Q: What does r²SCAN+rVV10 give for Ag2AlSbTe4 (I-4)?
A: The n-type DOS effective mass is 2.0 m_0, the electron effective density of states (Nc) at 300 K is 6.9e+19 cm⁻³, the E_CB2 − E_CB1 is 0.00 eV, the hole effective mass is 0.52 m_0, the m*_DOS,h is 1.3 m_0 and the effective density of states in the valence band at 300 K is 3.6e+19 cm⁻³.

Q: What does BEEF-vdW give for hexagonal Nb2 Sn1 (P6₃/mmc, #194) (remark: doubtful: it includes the strain energy of another functional's geometry)?
A: The ΔEf is 0.02 eV per atom.

Task: estimate the r²SCAN+rVV10 result for monoclinic ordered Cs₂Mg₀.₅Cd₀.₅Sn (C2/m, #12) (remark: doubtful: it includes the strain energy of another functional's geometry).
Answer: ΔEf -0.28 eV per atom

Q: What does DFT-r2SCAN give for monoclinic Cr1 Pd2 Se4 (C2/m, #12)?
A: The V/N is 19.4 A^3/atom.

Q: What does DFT-r2SCAN give for monoclinic N2 O3 Ti3 (Cm, #8) (600 K)?
A: The wavenumber below which modes carry 50% of the heat in a polycrystal with 100 nm grains is 98 cm^-1 and the wavenumber below which modes carry 90% of the heat in a polycrystal with 100 nm grains is 313 cm^-1.

Q: What does r²SCAN+rVV10 give for HfN(100) grown on CaWO₄(001) (remark: this method failed a lab check: work of separation)?
A: The work of separation is 1.66 J m-2.

Q: What does DFT-r2SCAN give for tetragonal Am1 Ba1 K1 O4 (I4mm, #107)?
A: The minimum Am–O interatomic distance is 2.01 Å, the minimum Ba–O interatomic distance is 2.59 Å and the minimum K–O interatomic distance is 2.66 Å.

Q: What does r²SCAN+rVV10 give for orthorhombic Br1 Lu1 S1 (Pmmn, #59) (300 K)?
A: The phonon thermal conductivity in the a direction inside one 100 nm grain is 4.8 W/(m·K), the intragranular κ_lat along the b axis (grain size 100 nm) is 4.1 W/(m·K) and the κL ∥ c (within one 100 nm grain) is 0.50 W/(m·K).

Q: What does DFT-r2SCAN give for monoclinic La1 Mg1 Zn11 (C2/m, #12)?
A: The average QTAIM atomic volume of La is 22.4 Å^3, the average QTAIM atomic volume of Mg is 5.8 Å^3 and the average QTAIM atomic volume of Zn is 16.7 Å^3.

Task: estimate the rVV10 result for orthorhombic Be1 Br4 Zn1 (I222, #23).
Answer: incompressibility 13 GPa

Q: What does SevenNet-0 (machine-learned potential) give for tetragonal Mo4 Ru1 V1 (P4/mmm, #123)?
A: The lowest optical phonon frequency at Γ (imaginary shown as negative) is 74.87 cm^-1.

Q: What does DFT-r2SCAN give for trigonal Ba1 La4 O15 Ti4 (P3c1, #158)?
A: The elastic shear modulus is 75.0 GPa, the Young modulus is 193 GPa, the Poisson's ratio is 0.29, the density ρ is 6.14 g cm⁻³, the bulk modulus −V(∂P/∂V) is 149 GPa and the universal anisotropy is 0.47.

Task: estimate the DFT-r2SCAN result for MgCdSe2 (R3m) (remark: signs depend on the cell's orientation).
Answer: NLO coefficient d33 -13.4 pm/V, NLO coefficient d22 11.6 pm/V and NLO coefficient d31 6.07 pm/V

Task: estimate the r²SCAN and r²SCAN+rVV10 result for wurtzite lithium iodide.
Answer: frequency of the highest polar LO mode 339 cm^-1

Q: What does DFT (LDA) give for PbZrF6 (Fm-3m)?
A: The lowest optical phonon frequency at Γ (imaginary shown as negative) is -25.71 cm^-1.

Task: estimate the optB86b-vdW result for yavapaiite-type BaZrP₂O₈.
Answer: computed largest spacing between adjacent energy levels near the Fermi level 4.413 eV and computed occupied-unoccupied gap 4.413 eV